- C15 ZrZn2 in Fd-3m: DFT (PBEsol) conventional cell volume 385.8 Å³, number of atoms in the cell 24, volume per atom 16.07 Å³
- strontium technetium oxide (SrTcO3) in Imma: r2SCAN meta-GGA cell volume V (20 atoms) 247.6 Å³, volume per atom 12.38 Å³
- β-cadmium diphosphide in P43212: revPBE volume of the conventional unit cell 588.7 Å³, number of atoms in the cell 24
- Sc4C3P in R-3m: DFT (PBEsol) unit-cell volume (hexagonal axes) 330.2 Å³, number of atoms in the cell 24
- hafnium disulphide in P63/mmc: r2SCAN+D3(BJ) volume of the unit cell 132.6 Å³, number of atoms in the cell 6
- cubic YOH in F-43m: r2SCAN meta-GGA cell volume (Z = 4) 146.9 Å³
- HfTa2As in Cmcm: r2SCAN meta-GGA cell volume 289.0 Å³, number of atoms in the cell 16
- D022 TaAl3 in I4/mmm: DFT (PBEsol) unit cell volume 124.8 Å³, number of atoms in the cell 8
- cesium lead indium bromide (Cs6Pb5InBr18) in P-1: r2SCAN+rVV10 volume of the conventional unit cell 2332 Å³, number of atoms in the cell 60
- PdCuAl3 in Cmcm: r2SCAN meta-GGA cell volume V (20 atoms) 306.8 Å³
- Al5GaP5As in P3m1: r2SCAN meta-GGA volume of the unit cell 250.0 Å³, number of atoms in the cell 12
- Mo3Pt2Cu3 intermetallic in R32: MS1 unit cell volume (hexagonal axes, 24 atoms) 342.4 Å³
- Hf2V3Mn intermetallic in R-3m: HSE06 hybrid DFT unit-cell volume (hexagonal axes, Z = 3) 277.5 Å³
- Na3HSe2 in R3c: r2SCAN meta-GGA unit cell volume (hexagonal axes) 853.6 Å³, number of atoms in the cell 36, volume per atom 23.71 Å³
- scandium aluminum silver selenide (Sc2Al3AgSe8) in Imm2: SCAN+rVV10 volume of the unit cell (28 atoms) 642.9 Å³, volume per atom 22.96 Å³
- Ca2Ag5Zn12 intermetallic in R-3m: r2SCAN meta-GGA unit cell volume (hexagonal axes) 967.9 Å³, number of atoms in the cell 57, volume per atom 16.98 Å³
- LuIn2Al intermetallic in P4/mmm: optB88-vdW cell volume (4 atoms) 90.85 Å³
- fluorite neptunium(IV) oxide: r2SCAN meta-GGA unit cell volume (Z = 4) 160.1 Å³, volume per atom 13.34 Å³
- cesium magnesium iodide in P63/mmc: r2SCAN+rVV10 cell volume (Z = 2) 400.7 Å³
- cobalt distannide in I4/mcm: PET-OMat-S (machine-learned potential) unit-cell volume (12 atoms) 223.1 Å³
- RhPt5 intermetallic in Cmmm: MACE-MPA-0 (machine-learned potential) unit cell volume (Z = 2) 185.2 Å³
- zinc cadmium sulfide (Zn3CdS4) in Amm2: r2SCAN meta-GGA unit cell volume 352.1 Å³, number of formula units Z 2
- AgCuRhTiO4 in P2/m: r2SCAN+U conventional cell volume 209.4 Å³, number of atoms in the cell 16, volume per atom 13.09 Å³
- HfCu2Ga5 intermetallic in I4/mmm: r2SCAN meta-GGA cell volume (16 atoms) 240.2 Å³